When GaAu3Ba4 [Pmm2, No. 25] is calculated with r2SCAN, the average net Bader charge per Ba atom is 1.16 e, the average net Bader charge per Au atom is -1.27 e and the average net Bader charge per Ga atom is -0.84 e.
When SrPd5P3 [Cmcm] is calculated with r2SCAN, the ρλ along the worst axis is 57.5 ×10⁻¹⁶ Ω m².
When ZnLi2At4 [I-42m, No. 121] is calculated with r2SCAN+rVV10, the conduction-band density-of-states effective mass is 0.26 mₑ, the CB effective density of states at room temperature is 3.4e+18 cm⁻³, the energy distance from the lowest conduction band to the next is 1.32 eV, the effective mass (holes) is 1.3 mₑ, the density-of-states mass m_d* for holes is 2.7 mₑ and the effective valence band density of states (300 K) is 1.1e+20 cm⁻³.
We ran HSE06 with spin–orbit coupling on GaAs/In0.3125Ga0.6875As on GaAs(001) and found that its conduction band offset of In0.3125Ga0.6875As with respect to GaAs is -0.288 eV, its valence band offset of GaAs with respect to In0.3125Ga0.6875As is -0.138 eV, its calculated E_g(GaAs) is 1.30 eV and its calculated E_g(In0.3125Ga0.6875As) is 0.878 eV.